Computed values

OFR2 gives Pt1 Ti2 V1 [#123] a unit cell volume (4 atoms) of 59.81 Å³.